Ga₆Ca₅Sr [Cmmm, #65]; r2SCAN meta-GGA; hyperbolic bandwidth: 0.00 eV; mean interband ε″ (800–2500 nm): 25
SrMg2Zn3 [Cmcm]; r2SCAN meta-GGA; Mg quadrupolar coupling magnitude: 1.55 MHz; position of the highest-frequency peak in the magnesium NQR spectrum: 0.429 MHz
WTa₂O₈ [Cm, #8]; r2SCAN meta-GGA; softest optical mode frequency at q = 0 (negative if unstable): -185.7 1/cm; average high-frequency dielectric constant: 5.053; polarization-averaged long-wavelength refractive index: 2.248
YCu4Zn [F-43m]; r2SCAN meta-GGA; number of 4d electrons per yttrium atom in filled states: 2.7; centroid of the occupied Y 4d PDOS (EF = 0): -2.81 eV; number of 3d electrons per copper atom in filled states: 9.7; centroid of the occupied Cu 3d PDOS (EF = 0): -3.19 eV; number of 3d electrons per zinc atom in filled states: 10; centroid of the occupied Zn 3d PDOS (EF = 0): -7.39 eV